Simulation summary

VFeCa2O6 (space group P4/mmm); DFT (PBEsol); unit cell volume: 104.2 Å³; number of formula units Z: 1
AuScBa2S6 (space group Fm-3m); MACE-MPA-0 (machine-learned potential); cell volume V (40 atoms): 991.7 Å³
Pb2OF2 (space group P-4m2); r2SCAN meta-GGA; cell volume (Z = 1): 96.65 Å³; volume per atom: 19.33 Å³
TiHfO2 (space group P-6); SevenNet-l3i5 (machine-learned potential); volume of the conventional unit cell: 135.0 Å³; number of atoms in the cell: 12; volume per atom: 11.25 Å³
GaCs2BSe6 (space group P21); DFT (PBE); volume of the unit cell (Z = 2): 665.7 Å³
Rh2LaB2P (space group I4/mmm); DFT (PBEsol); cell volume: 176.2 Å³; number of formula units Z: 2
GeSc2Te4 (space group R3m); rev-vdW-DF2; unit-cell volume (hexagonal axes, 21 atoms): 606.3 Å³
C16H4Cl4N4 (space group P-1); HSE06+D3(BJ); unit cell volume (28 atoms): 357.8 Å³; volume per atom: 12.78 Å³